First-principles data

* InSn2 (I4/mmm): r²SCAN unit-cell volume 162.7 Å³, number of atoms in the cell 6, volume per atom 27.11 Å³
* Cu₃AuZn (C2/c): PBEsol unit-cell volume 259.0 Å³, number of formula units Z 4, volume per atom 12.95 Å³
* Sr₂AlNbO₆ (Fm3̄m): LDA unit-cell volume 454.7 Å³, number of formula units Z 4
* CaLaNiCu (Amm2): PET-OMAD-S (machine-learned potential) (remark: doubtful: it relaxed to a cell whose proportions differ from the given one's by over 8%) unit-cell volume (8 atoms) 176.7 Å³, volume per atom 22.09 Å³
* GdTi₃Bi₄ (Fmmm): r²SCAN unit-cell volume (64 atoms) 1523 Å³
* MgCdSn₂O₆ (R3): LDA unit-cell volume (hexagonal axes, 30 atoms) 353.4 Å³
* SnSe (P2₁/m): rVV10 unit-cell volume (Z = 2) 114.0 Å³
* Sc2AlPAs2 (P-6m2): SevenNet-l3i5 (machine-learned potential) (remark: doubtful: it relaxed to a cell whose proportions differ from the given one's by over 8%) unit-cell volume 181.4 Å³, number of formula units Z 1, volume per atom 30.24 Å³